Computed values

Al2InMn (space group P4/nmm) was studied in r2SCAN, where its largest site-resolved magnetic moment equals 3.21 μ_B, its magnetization equals 0.05 T, its Fermi-level spin polarization magnitude equals 0.00 % and its energy by which FM order is favored over the best competing order equals -41 meV per magnetic atom. CsMgO4V (space group P2_1/m) was studied in r2SCAN, where its CBM effective mass equals 5.00 m0. Within r2SCAN+rVV10, K3I2Br (space group P-3m1) is found to have a number of electrons in occupied 3p states per K atom of 6.0, a K 3p-band center vs. VBM (occupied states) of -12.24 eV, a number of electrons in occupied 5p states per I atom of 5.7, an I 5p-band center vs. VBM (occupied states) of -0.57 eV, a number of electrons in occupied 4p states per Br atom of 5.8 and a Br 4p-band center vs. VBM (occupied states) of -1.24 eV. TaRhNi2 (space group P4/mmm) was studied in LDA, where its electronic density of states near the Fermi level (within about 0.2 eV) equals 0.362 states/eV per atom and its average Fermi velocity equals 2.506 10⁵ m/s. Within r2SCAN+rVV10, PrMo2Si2C (space group P4/mmm) (-2.25% biaxial strain in the (001) plane) is found to have an electronic density of states near the Fermi level (within about 0.2 eV) of 0.471 states/eV per atom, an E_strain of 24.41 meV atom⁻¹ and an average in-plane stress (tensile positive) of -11.13 GPa. Within PBEsol, Bi2BrClMg2S4 (space group Cm) is found to have a wavenumber of the lowest-lying optical phonon at the Brillouin zone centre (negative if imaginary) of 40.20 cm-1, an orientationally averaged electronic relative permittivity εr,∞ of 7.237 and an orientationally averaged refractive index in the long-wavelength limit of 2.690. Within HSE06, CrGeNO (space group Pmc2_1) is found to have a calculated energy band gap of 1.35 eV. Within HSE06+SOC, InPd2SbZr2 (space group I-42d) is found to have a conductivity-to-relaxation-time ratio (undoped, a direction, 300 K) of 1.5e-05 ×10¹⁸ per Ω m s, a conductivity-to-relaxation-time ratio (undoped, a direction, 600 K) of 0.024 ×10¹⁸ per Ω m s, a conductivity-to-relaxation-time ratio (undoped, a direction, 900 K) of 0.35 ×10¹⁸ per Ω m s, an undoped electrical conductivity over relaxation time along the c axis at 300 K of 1.4e-05 ×10¹⁸ per Ω m s, an undoped electrical conductivity over relaxation time along the c axis at 600 K of 0.023 ×10¹⁸ per Ω m s and an undoped electrical conductivity over relaxation time along the c axis at 900 K of 0.33 ×10¹⁸ per Ω m s. Within r2SCAN, Zr3Pt2AuAl3 (space group P-62m) is found to have a real part of the relative permittivity at 633 nm of 1.1 and an imaginary part of the dielectric function at 633 nm of 24. Within r2SCAN+rVV10 shifted to the HSE06 gap, C15H13N5O2 (space group Pc) is found to have a direct absorption edge (α = 1 μm⁻¹) of 3.79 eV, a calculated excess of the optical onset over the energy gap of 0.28 eV, a direct absorption edge (α = 10 μm⁻¹) of 3.85 eV, an α_dir(589 nm) of 0.00 per μm and an ideal solar cell efficiency for a 0.5 μm thick absorber with direct absorption only of 0.2 %. Within r2SCAN, In3Pd4Sr2 (space group Cmce) is found to have an ωp of 3.61 eV, a vF,rms of 4.89 ×10⁵ m/s, a product of resistivity and mean free path of 20.2 ×10⁻¹⁶ Ω m², a minimum plasma frequency of 3.40 eV, an ωp,max of 3.95 eV and a product of bulk resistivity and mean free path (ρ0λ) along the optimal axis of 17.2 ×10⁻¹⁶ Ω m². cobalt(II) phosphide (space group P-4m2) was studied in r2SCAN+SOC, where its magnetization due to electron spin equals 0.06 T.